{"formula": "hexagonal WSi2", "sg": "P6222", "case": "(0001) surface", "xc": "RPBE", "remark": "on (0001), nearest to Si and W, at a higher saddle than the lowest, with the bond at 1.21 Å", "N2 dissociation TS energy (RPBE) [eV]": 0.79}